Calculations on SnP2O6F2 in P-3 with HSE06 hybrid DFT yield a calculated monolayer bandgap E_g of 6.81 eV.
With r2SCAN+rVV10, we obtain for BaPdAl in P4/nmm, no. 129 a calculated monolayer bandgap E_g of 0.00 eV.
With HSE06 hybrid DFT, we obtain for AlTe in P-6m2, no. 187 a calculated monolayer bandgap E_g of 2.45 eV.
With r2SCAN+rVV10, we obtain for CmBr3 in Cmcm, no. 63 a calculated monolayer bandgap E_g of 3.03 eV, a calculated lowest single-layer direct bandgap of 3.06 eV and a calculated SOC-included band gap E_g of the monolayer of 2.78 eV.